DFT results

r2SCAN gives BaSr2RhO6 [P21/c, monoclinic] a hole effective mass at 5 degrees from the crystallographic c direction of 8.4 m₀ and a hole effective mass along [010] of 14 m₀.